MACE-MPA-0 (machine-learned potential) gives neutral interstitial O (O_i) in cristobalite-type PNO (space group I212121) (48-site supercell, all Δμ = 0 relative to the elemental phases) a defect formation enthalpy ΔHf of 1.26 eV.

DFT (PBEsol) predicts that neutral Ge on the Al site (Ge_Al) in BaAlGe (space group P63/mmc) (48-site supercell, all Δμ = 0 relative to the elemental phases) has a defect formation enthalpy ΔHf of -0.22 eV.

PET-OMAD-S (machine-learned potential) gives a neutral Cu-on-Ge antisite in Cu2CdGeSe4 (space group Pc) (32-atom cell, from the pure elements) a defect formation enthalpy ΔHf of 1.08 eV.

r2SCAN meta-GGA gives a neutral vacancy on the As sublattice (V_As) in GaAl3N3As (space group P3m1) (32-site supercell, all Δμ = 0 relative to the elemental phases) a defect formation enthalpy ΔHf of -0.34 eV.

PET-OMAD-S (machine-learned potential) predicts that a neutral vacancy on the Sc sublattice (V_Sc) (11-fold site) in Sc8Te (space group P-62m) (Sc-rich environment, 27 atoms per supercell) has a defect formation enthalpy ΔHf of 1.61 eV.

DFT (PBEsol) predicts that a neutral vacancy on the vanadium sublattice (v_V) (site 2 of 3) in V6WMo (space group P4/mmm) (32-site supercell, all Δμ = 0 relative to the elemental phases) has a defect formation enthalpy ΔHf of 3.07 eV.

r2SCAN+U predicts that a neutral vacancy on the Al sublattice (V_Al) in AlMoO3 (space group P21/m) (Al-rich limit) has a defect formation enthalpy ΔHf of 6.55 eV.

r2SCAN+D4 predicts that a neutral Te vacancy in Cd2HgSe2Te (space group Cm) (36-atom cell, from the pure elements) has a defect formation enthalpy ΔHf of 1.93 eV.

r2SCAN meta-GGA gives a neutral vacancy on the Rh sublattice (V_Rh) in La3Rh4Ge4 (space group Immm) (4j, frac. coords. 0.5 0 0.1, μ_Rh at the Rh-rich limit) a defect formation enthalpy ΔHf of 1.42 eV.

DFT (PBEsol) predicts that a neutral vacancy on the Pb sublattice (V_Pb) (site 3 of 3) in Pb3SnSSe3 (space group P1) (32-site supercell, all Δμ = 0 relative to the elemental phases) has a defect formation enthalpy ΔHf of 1.65 eV.

HSE06 hybrid DFT predicts that neutral P on the Ga site (P_Ga) in InGaAlP3 (space group P21) (24-site supercell, all Δμ = 0 relative to the elemental phases) (remark: doubtful: it includes the strain energy of another functional's geometry) has a defect formation enthalpy ΔHf of 3.03 eV.

r2SCAN meta-GGA predicts that a neutral vacancy on the O sublattice (V_O) in Ba2MgB6O12 (space group R-3) (18f site at (0.05, 0.22, 0.41), O-rich conditions) has a defect formation enthalpy ΔHf of 5.94 eV.

DFT-LDA predicts that a neutral vacancy on the In sublattice (V_In) (6-fold site) in In5GaS8 (space group I-4) (28-site supercell, all Δμ = 0 relative to the elemental phases) (remark: doubtful: it includes the strain energy of another functional's geometry) has a defect formation enthalpy ΔHf of 0.45 eV.

r2SCAN meta-GGA gives a neutral C-on-Si antisite in Sc3SiC (space group Pm-3m) (35-atom cell, from the pure elements) a defect formation enthalpy ΔHf of 3.97 eV.

r2SCAN meta-GGA gives a neutral vacancy on the Pt sublattice (V_Pt) in Pt8Al (space group P-31m) (Pt-rich limit) a defect formation enthalpy ΔHf of 0.36 eV.

r2SCAN meta-GGA gives a neutral Ge vacancy in Fe2CoGe (space group F-43m) (Ge-rich) (remark: ends as Fe on Ge's site beside a vacancy of Fe) a defect formation enthalpy ΔHf of 0.58 eV.

r2SCAN+D3(BJ)-ATM gives a neutral vacancy on the Zr sublattice (V_Zr) in double perovskite CaHe2ZrF6 (40-site supercell, all Δμ = 0 relative to the elemental phases) (remark: doubtful: the cell's symmetry or starting geometry may have kept it from a lower structure) a defect formation enthalpy ΔHf of 26.02 eV.

r2SCAN meta-GGA gives a neutral Cu interstitial in GaN (space group P42/mnm) (32-atom cell, Ga-rich) a defect formation enthalpy ΔHf of 4.94 eV.

r2SCAN meta-GGA predicts that a neutral vacancy on the Nb sublattice (V_Nb) in A15 Nb3Si (space group Pm-3n) (Nb-rich limit) has a defect formation enthalpy ΔHf of 1.95 eV.

r2SCAN+D4 predicts that neutral interstitial Cs (Cs_i) in cesium strontium fluoride (space group P4/mbm) (30-site supercell, all Δμ = 0 relative to the elemental phases) (remark: doubtful: it includes the strain energy of another functional's geometry) has a defect formation enthalpy ΔHf of 4.23 eV.

r2SCAN meta-GGA gives a neutral vacancy on the Sc sublattice (V_Sc) (site 2 of 2) in LiSc2NbO6 (space group R3) (40-site supercell, all Δμ = 0 relative to the elemental phases) a defect formation enthalpy ΔHf of 14.11 eV.

r2SCAN+rVV10 predicts that a neutral vacancy on the Te sublattice (V_Te) in MgCdTe2 (space group Pmc21) (2a position, fractional coordinates 0, 0.16, 0.63, tellurium-rich environment) has a defect formation enthalpy ΔHf of 3.11 eV.

r2SCAN meta-GGA predicts that a neutral vacancy on the I sublattice (V_I) in Li4Al3Ge3O12I sodalite (I-rich limit) has a defect formation enthalpy ΔHf of 3.41 eV.

r2SCAN meta-GGA gives a neutral vacancy on the Sc sublattice (V_Sc) in Sc6TeO12 (space group R-3) (Sc-rich limit) a defect formation enthalpy ΔHf of 13.61 eV.